Zn3Hg2S4Se (space group I-4m2) by HSE06 hybrid DFT => volume of the unit cell 456.6 Å³, number of formula units Z 2
Mg5S2Se3 (space group Imm2) by r2SCAN meta-GGA => volume of the unit cell 495.7 Å³, number of formula units Z 2
Sc3InO (space group Pm-3m) by LAK => volume of the unit cell (Z = 1) 91.33 Å³
RhZnBi4 (space group P4/mmm) by r2SCAN meta-GGA => volume of the unit cell 159.8 Å³, number of formula units Z 1
Mg2ScPd2 (space group C2/m) by HSE06 hybrid DFT => volume of the unit cell 177.1 Å³, number of formula units Z 2
Mg3CdSTe3 (space group R3m) by TM => volume of the unit cell (hexagonal axes, 24 atoms) 731.5 Å³
ZnSO4 (space group I-4) by HSE06 hybrid DFT => volume of the unit cell (Z = 2) 190.1 Å³, volume per atom 15.84 Å³
BaScTe3 (space group C2/m) by optB88-vdW (remark: doubtful: it relaxed to a cell whose proportions differ from the given one's by over 8%) => volume of the unit cell (Z = 4) 767.0 Å³, volume per atom 38.35 Å³
Ba3HfTi2O9 (space group Cmmm) by MACE-MPA-0+D3(BJ) (machine-learned potential) => volume of the unit cell (Z = 2) 403.5 Å³
SrMgPd4Sb2 (space group R-3m) by r2SCAN meta-GGA => volume of the unit cell (hexagonal axes) 487.4 Å³, number of formula units Z 3
Li2HgI4 (space group P-42m) by PBE+D3(BJ) => volume of the unit cell 244.8 Å³, number of formula units Z 1
hafnium disulfide (space group P42/nmc) by MACE-MPA-0 (machine-learned potential) => volume of the unit cell (Z = 2) 123.5 Å³
La2Pb2SO3Cl2 (space group Pm) by DFT (PBEsol) => volume of the unit cell (Z = 1) 231.9 Å³
ScBi3O4Se2 (space group Amm2) by MACE-MPA-0 (machine-learned potential) => volume of the unit cell 368.3 Å³, number of atoms in the cell 20, volume per atom 18.42 Å³
Sn3Ge3Pb4 (space group R3m) by HSE06 hybrid DFT => volume of the unit cell (hexagonal axes) 1012 Å³, number of atoms in the cell 30, volume per atom 33.73 Å³
Na2YPaTe4 (space group P2/m) by r²SCAN+rVV10 => volume of the unit cell (8 atoms) 250.7 Å³